crystal; symmetry; case; method; result
ScGaN2; P3m1; on the lattice of ScInN2; GGA-PBEsol; "mean distance to the closest neighbouring atom 2.069 angstrom; mean Ga-site bond distance (CN = 4) 2.098 angstrom"
tetragonal CeNbO4 (cerium niobate); I41/a, #88; -; GGA-PBE; "maximum magnetic moment on an individual atom 0.92 Bohr magnetons; μ_0M_s 0.14 T; energy by which FM order is favored over the best competing order 2 meV per magnetic atom"